KBa$_3$NpS$_6$ (R-3c, #167), neptunium-237 Mössbauer spectra
functional: r2SCAN+rVV10
chemical isomer shift of neptunium with respect to NpAl$_2$: -22 mm/s

Rb$_2$PbNp$_2$Se$_6$ (C2/m, #12), neptunium-237 Mössbauer spectra
functional: r2SCAN+rVV10
chemical isomer shift of neptunium with respect to NpAl$_2$: -1 mm/s

Cs$_3$NpSn$_2$Te$_6$ (C2/m, #12), neptunium-237 Mössbauer spectra
functional: r2SCAN+rVV10
chemical isomer shift of neptunium with respect to NpAl$_2$: 3 mm/s

Cs$_2$LaNpSe$_4$ (P-3m1, #164), neptunium-237 Mössbauer spectra
functional: r2SCAN+rVV10
chemical isomer shift of neptunium with respect to NpAl$_2$: 24 mm/s

NaNpI6 (R-3), 237Np Mössbauer spectrum
functional: r²SCAN
chemical isomer shift of neptunium with respect to NpAl$_2$: -5 mm/s

LiBaNpTe$_3$ (Cmcm, #63), neptunium-237 Mössbauer spectra
functional: r2SCAN+rVV10
chemical isomer shift of neptunium with respect to NpAl$_2$: 24 mm/s

RbNaNpBr$_6$ (P-31c, #163), neptunium-237 Mössbauer spectra
functional: r²SCAN
chemical isomer shift of neptunium with respect to NpAl$_2$: -2 mm/s

Rb$_2$YNpTe$_4$ (P2/m, #10), neptunium-237 Mössbauer spectra
functional: r2SCAN+rVV10
chemical isomer shift of neptunium with respect to NpAl$_2$: 25 mm/s

NpAsTe (P2$_1$/m, #11), neptunium-237 Mössbauer spectra
functional: r2SCAN+rVV10
chemical isomer shift of neptunium with respect to NpAl$_2$: 19 mm/s

Zn$_2$NpI$_8$ (C2/m, #12), neptunium-237 Mössbauer spectra
functional: r2SCAN+rVV10
chemical isomer shift of neptunium with respect to NpAl$_2$: 3 mm/s

RbNpVO6 (C2), 237Np Mössbauer spectrum
functional: r²SCAN
chemical isomer shift of neptunium with respect to NpAl$_2$: -47 mm/s

Na$_4$ScNp$_3$S$_8$ (R-3m, #166), neptunium-237 Mössbauer spectra
functional: r²SCAN
chemical isomer shift of neptunium with respect to NpAl$_2$: 20 mm/s